{"formula": "orthorhombic Sc2CrB6", "sg": "Pbam", "xc": "r²SCAN", "real permittivity ε′ at 633 nm": 6.6, "imaginary part of the dielectric constant at a wavelength of 633 nm": 16}